- Li4Sr3Si2N6 [C2/m]: HSE calculated band gap 3.07 eV
- ordered In0.75Ga0.25Se0.625S0.375 [P3m1], +3% uniaxial strain along [1-100]: GLLB-SC reciprocal of the direction-averaged inverse hole effective mass 0.226 m0
- CsOsO3N [C2/m]: GGA-PBE ρ_calc 4.66 g/cm³, decomposition energy ΔE_d (compound minus competing phases) 62 meV atom⁻¹, cohesive energy of the solid 4.98 eV/atom
- TaMo3 [P4/mmm], on the lattice of WMo3: r²SCAN (remark: doubtful) electronic density of states near the Fermi level (within about 0.2 eV) 0.478 states/eV per atom
- Na2Ra [I4/mmm]: r²SCAN cell volume per atom 50.3 Å^3/atom
- Al3P2As(100) surface [Imm2], 7.8 Å film: HSE calculated band gap 2.03 eV
- Te6ICl2 [Cm]: r²SCAN+rVV10 calculated min. direct gap 0.78 eV
- TbBiTe3 [R3m]: r²SCAN+rVV10 ρ_calc 7.21 g/cm³, decomposition energy ΔE_d (compound minus competing phases) 25 meV atom⁻¹
- α-BeCl2 [Ibam]: r²SCAN+D3(BJ) d_max from Cl to its first coordination shell 2.025 Å
- InP with 10^19.1 magnesium dopant atoms per cubic centimetre, synthesized at 750 °C with the anion share set to 0.7: VASP (PBEsol with hybrid band edges) log₁₀ of the free-hole density n_h in cm⁻³ 17.55, acceptor ionization energy 0.0331 eV, log₁₀ of the charge carried by compensating defects in e per cm³ 18.73, μ − μ_sat 0.158 eV
- MoO2Cl2 [Fmm2]: r²SCAN+rVV10 ρ_calc 3.17 g/cm³, cohesive energy of the solid 4.52 eV/atom [experiment: MoO2Cl2 (phase not stated): density = 3.31 g/cm³ (290 K)]
- CsMn4AsS3 [I4mm]: r²SCAN largest atomic magnetic moment 3.99 Bohr magnetons, net magnetization 0.00 T, abs((N_↑ − N_↓)/(N_↑ + N_↓)) at E_F 0.0 %, energy gain of the FM state over the most stable alternative spin configuration -350 meV per magnetic atom
- PbCl2, 2D slab: HSE06@PBE calculated direct band gap 4.668 eV
- NaCl-type CsF: GGA-PBE VRH shear modulus G 11.66 GPa, modulus of elasticity (Hill average) 30.21 GPa, single-crystal elastic constant C11 45.92 GPa, single-crystal elastic constant C12 13.94 GPa, single-crystal elastic constant C44 9.42 GPa [experiment: shear modulus = 9.61 GPa (NaCl structure, polycrystal, 298 K, Voigt-Reuss-Hill average of single-crystal constants, from single-crystal elastic constants), Young's modulus = 25.41 GPa (NaCl structure, polycrystal, 298 K, Voigt-Reuss-Hill average of single-crystal constants, from single-crystal elastic constants), C11 = 44.06 GPa (NaCl structure, single crystal, 298 K, adiabatic, ultrasonic), C12 = 13.8 GPa (NaCl structure), C44 = 7.58 GPa (rocksalt)]
- SrSn3Te4 [Pm-3m]: r²SCAN cell volume per atom 33.8 Å^3/atom
- Li3NbO4 [C2/m]: HSE calculated min. direct gap 6.00 eV
- YbOs2P2 [I4/mmm]: r²SCAN ρ_calc 13.00 g/cm³, decomposition energy ΔE_d (compound minus competing phases) -50 meV atom⁻¹, cohesive energy of the solid 5.82 eV/atom, density of states at the Fermi level 0.46 per eV per atom
- rock-salt PaN: r²SCAN ρ_calc 13.46 g/cm³, decomposition energy ΔE_d (compound minus competing phases) -160 meV atom⁻¹, cohesive energy of the solid 7.37 eV/atom, density of states at the Fermi level 0.55 per eV per atom
- KI [Fm-3m]: GGA-PBE ρ_calc 2.98 g/cm³, decomposition energy ΔE_d (compound minus competing phases) -994 meV atom⁻¹, cohesive energy of the solid 2.59 eV/atom [experiment: density = 3.13 g/cm³ (theoretical density), cohesive energy = 2.7 eV per atom]
- trirutile LiNiFeF6 [P42nm]: r²SCAN+U ρ_calc 4.00 g/cm³, decomposition energy ΔE_d (compound minus competing phases) -11 meV atom⁻¹
- CaBeSi [P-6m2]: r²SCAN ρ_calc 2.24 g/cm³, cohesive energy of the solid 3.89 eV/atom, density of states at the Fermi level 0.35 per eV per atom
- CuNiGa4S8 [P1]: r²SCAN ρ_calc 3.83 g/cm³, cohesive energy of the solid 3.78 eV/atom
- CsSbO2(021) surface [C2/c]: r²SCAN+rVV10 surface energy σ 0.39 J/m^2
- Ba9Hf7O21(OH)4 [P1]: HSE calculated band gap 5.11 eV